formula; symmetry; functional; electrons per atom (filled shells, Ba 5p); band centre from the Fermi level (filled shells, Ba 5p) [eV]; electrons per atom (filled shells, Au 5d); band centre from the Fermi level (filled shells, Au 5d) [eV]; electrons per atom (filled shells, Ge 4s); band centre from the Fermi level (filled shells, Ge 4s) [eV]
BaAu4Ge2; C2/m; DFT-r2SCAN; 6.0; -13.53; 9.7; -4.44; 1.6; -8.71